DFT results

Crystal; Space group; Functional; Result
RbNa₂Nb₃O₉; P3c1; r²SCAN+rVV10; "hydrostatic piezoelectric strain constant 17.9 pC/N; minimum principal strain per unit electric field along the polar axis 2.1 pC/N; max. piezoelectric shear coefficient d_shear 366.5 pC/N; max. thickness-shear k² 80.4 %"
Na₂Li₄Br₃Cl₃; P3m1; DFT-r2SCAN; "hydrostatic piezoelectric strain constant 2.6 pC/N; minimum principal strain per unit electric field along the polar axis -5.0 pC/N; max. piezoelectric shear coefficient d_shear 32.0 pC/N; max. thickness-shear k² 11.8 %"
CaNbO3(OH); P21; DFT-r2SCAN; "hydrostatic piezoelectric strain constant 4.3 pC/N; minimum principal strain per unit electric field along the polar axis -3.3 pC/N; max. piezoelectric shear coefficient d_shear 82.0 pC/N; max. thickness-shear k² 50.5 %"
Zn₂ScSbO₆; R3; DFT-r2SCAN; "hydrostatic piezoelectric strain constant 3.9 pC/N; minimum principal strain per unit electric field along the polar axis -1.4 pC/N; max. piezoelectric shear coefficient d_shear 6.1 pC/N; max. thickness-shear k² 2.0 %"
Li₅H₄F; R3m; DFT-r2SCAN; "hydrostatic piezoelectric strain constant 5.1 pC/N; minimum principal strain per unit electric field along the polar axis -11.6 pC/N; max. piezoelectric shear coefficient d_shear 33.5 pC/N; max. thickness-shear k² 26.6 %"
chalcopyrite NaPN₂; I4̄2d; DFT-r2SCAN; "hydrostatic piezoelectric strain constant 0.0 pC/N; max. piezoelectric shear coefficient d_shear 22.6 pC/N; max. thickness-shear k² 10.7 %"